Calculations on MnSi3P5 [P1] with r2SCAN, of the electrons alone, at long wavelengths yield a double refraction of 0.403 and a refractive index of 4.100.
With r2SCANh, of the electrons alone, at long wavelengths, we obtain for CuPt-ordered GaAlAs2 [R3m] a double refraction of 0.015 and a refractive index of 3.040.
With r2SCAN, of the electrons alone, at long wavelengths, we obtain for rhombohedral BS [R-3] a double refraction of 0.249 and a refractive index of 2.308.
Calculations on BiGaO3 [R3c] with r2SCANh, of the electrons alone, at long wavelengths yield a double refraction of 0.056 and a refractive index of 2.282.